r²SCAN+rVV10 run on Bi₂₀.₁Nb₁₂.₁Ti₂.₄O₆₅.₃ glass (remark: a learned potential made the glass) finished: density = 7.04 g/cm3
r²SCAN+rVV10 run on In₃P [R3̄m] (remark: metallic, and in good metals electrons carry most of the heat) finished: Pugh ratio (K/G) = 1.82, speed of sound (longitudinal) = 3.75 km/s, sound velocity vT (shear mode) = 2.11 km/s, average sound velocity = 2.35 km/s, Debye temperature (ΘD) = 242 K, theoretical minimum κL = 0.53 W/(m K)